{"compound": "LaGeSb", "space_group": "Cmcm", "method": "rev-vdW-DF2", "unit cell volume [Å³]": 323.2, "number of atoms in the cell": 12, "volume per atom [Å³]": 26.93}
{"compound": "ScAgSe2", "space_group": "P-3m1", "method": "DFT-r2SCAN", "volume of the conventional unit cell [Å³]": 87.25, "number of atoms in the cell": 4}
{"compound": "Ti2Ni2GeSi", "space_group": "P21/m", "method": "DFT-r2SCAN", "unit cell volume [Å³]": 160.0, "number of formula units Z": 2}
{"compound": "V3ReOs4Si", "space_group": "R-3", "method": "DFT-r2SCAN", "unit cell volume (hexagonal axes, 54 atoms) [Å³]": 726.8}
{"compound": "InSiTe3", "space_group": "R-3", "method": "rev-vdW-DF2", "unit-cell volume (hexagonal axes, 30 atoms) [Å³]": 936.6}
{"compound": "LaZn", "space_group": "Pm-3m", "method": "revTPSS", "volume of the unit cell [Å³]": 49.85, "number of formula units Z": 1}
{"compound": "Ba2CaSnTe4", "space_group": "P2/m", "method": "MACE-MPA-0 (machine-learned potential)", "unit cell volume [Å³]": 306.5, "number of formula units Z": 1}
{"compound": "YMnAl", "space_group": "Imma", "method": "DFT-r2SCAN", "volume of the conventional unit cell (12 atoms) [Å³]": 241.8}
{"compound": "GeSi3", "space_group": "Pmn2_1", "method": "DFT (LDA)", "cell volume V [Å³]": 160.5, "number of atoms in the cell": 8}
{"compound": "Pd4Te3SeS4", "space_group": "P1", "method": "DFT-PBEsol", "unit cell volume [Å³]": 251.4, "number of formula units Z": 1}
{"compound": "InGaN2", "space_group": "Cm", "method": "DFT (LDA)", "volume of the conventional unit cell (16 atoms) [Å³]": 210.0}
{"compound": "YScIn2N4", "space_group": "P4/mmm", "method": "DFT-r2SCAN", "unit-cell volume (Z = 1) [Å³]": 103.3}
{"compound": "Y2AgP2O", "space_group": "C2/m", "method": "DFT-r2SCAN", "volume of the unit cell [Å³]": 447.8, "number of formula units Z": 4}
{"compound": "Ge2SnO4", "space_group": "C2/m", "method": "DFT-r2SCAN", "unit cell volume [Å³]": 200.6, "number of formula units Z": 2}
{"compound": "ZrTiIr4", "space_group": "F-43m", "method": "PET-MAD-S 1.6 (machine-learned potential)", "cell volume V [Å³]": 392.1, "number of formula units Z": 4}
{"compound": "cubic barium difluoride", "space_group": "Fm-3m", "method": "PET-MAD-S 1.6 (machine-learned potential)", "volume of the conventional unit cell [Å³]": 237.2, "number of formula units Z": 4, "volume per atom [Å³]": 19.76}
{"compound": "Na3VBr6", "space_group": "C2", "method": "DFT-PBEsol", "cell volume [Å³]": 572.7, "number of formula units Z": 2}
{"compound": "half-Heusler MgPtSn", "method": "r2SCAN+rVV10", "cell volume [Å³]": 247.1, "number of atoms in the cell": 12}
{"compound": "Co9CuSn2", "space_group": "P-3m1", "method": "MACE-MPA-0 (machine-learned potential)", "unit cell volume [Å³]": 149.5, "number of formula units Z": 1}
{"compound": "Ag2PdF5", "space_group": "Immm", "method": "DFT-r2SCAN", "cell volume V (16 atoms) [Å³]": 225.8}
{"compound": "CaTiNiAs2", "space_group": "I-4m2", "method": "DFT-r2SCAN", "cell volume V [Å³]": 190.1, "number of atoms in the cell": 10}
{"compound": "monoclinic molybdenum(IV) oxide", "space_group": "P2_1/c", "method": "DFT-r2SCAN", "cell volume (Z = 4) [Å³]": 131.4}
{"compound": "C14H23NOSi", "space_group": "P-1", "method": "r2SCAN+rVV10", "conventional cell volume [Å³]": 668.8, "number of formula units Z": 2, "volume per atom [Å³]": 8.360}
{"compound": "FeB-type titanium monosilicide", "method": "MACE-MPA-0 (machine-learned potential)", "cell volume (8 atoms) [Å³]": 117.8}
{"compound": "MgAl2SnO6", "space_group": "R3", "method": "DFT (LDA)", "unit cell volume (hexagonal axes, Z = 3) [Å³]": 285.1}
{"compound": "InCl (indium monochloride)", "space_group": "Cmcm", "method": "PET-OMat-S (machine-learned potential)", "unit cell volume [Å³]": 249.4, "number of formula units Z": 4}
{"compound": "WCrO6", "space_group": "P4/mmm", "method": "PET-OMat-S (machine-learned potential)", "conventional cell volume [Å³]": 109.9, "number of atoms in the cell": 8}
{"compound": "MgCd4O5", "space_group": "R3m", "method": "DFT-PBE", "cell volume (hexagonal axes) [Å³]": 481.6, "number of formula units Z": 3}
{"compound": "CeCoSi2", "space_group": "Cmcm", "method": "DFT-PBE", "unit cell volume [Å³]": 268.8, "number of formula units Z": 4, "volume per atom [Å³]": 16.80}
{"compound": "RhAg3Cu4", "space_group": "P2/m", "method": "DFT-PBEsol", "conventional cell volume [Å³]": 109.8, "number of atoms in the cell": 8}
{"compound": "Al3C", "space_group": "R-3m", "method": "DFT-r2SCAN", "cell volume (hexagonal axes, Z = 3) [Å³]": 159.6}
{"compound": "weissbergite (thallium antimony disulfide)", "space_group": "P-1", "method": "optB86b-vdW", "volume of the conventional unit cell [Å³]": 428.2, "number of formula units Z": 4, "volume per atom [Å³]": 26.76}